r2SCAN+rVV10 run on HfNiS₃Sn (Cmcm, #63) finished: conventional cell volume (24 atoms) = 466.6 Å³
PW91 run on RbK2AuO (P4/mmm) finished: conventional cell volume = 157.5 Å³, number of atoms in the cell = 5
DFT-r2SCAN run on CMo₂Si₂Th (P4/mmm, #123) finished: conventional cell volume (6 atoms) = 96.06 Å³
vdW-DF3-opt2 run on phenacite-type germanium nitride finished: conventional cell volume (14 atoms) = 175.3 Å³, volume per atom = 12.52 Å³
r2SCAN+rVV10 run on Fr4TlIBr4 (P4mm) finished: conventional cell volume = 801.4 Å³, number of atoms in the cell = 20
rVV10 run on C₅H₄N₂O₂ (P2₁/m, #11) finished: conventional cell volume (Z = 2) = 250.0 Å³, volume per atom = 9.615 Å³
SevenNet-l3i5 (machine-learned potential) run on Ga₄LaNiRu₂ (R-3m, #166) finished: conventional cell volume (hexagonal axes, Z = 3) = 407.4 Å³, volume per atom = 16.97 Å³
DFT-r2SCAN run on K3(B12H12)I (R-3m) finished: conventional cell volume (hexagonal axes) = 1007 Å³, number of atoms in the cell = 84, volume per atom = 11.99 Å³
DFT-r2SCAN run on Hf₇Mg₁₆O₃₂Zr (C2/m, #12) finished: conventional cell volume = 1430 Å³, number of formula units Z = 2
DFT-PBE run on monoclinic ZrO2 (P21/c) finished: conventional cell volume (Z = 4) = 144.4 Å³
rVV10 run on Pb₂SSe (P4mm, #99) finished: conventional cell volume = 116.0 Å³, number of formula units Z = 1, volume per atom = 29.00 Å³
DFT-r2SCAN run on CuHgLiS₄Sn (I-4, #82) finished: conventional cell volume (16 atoms) = 352.7 Å³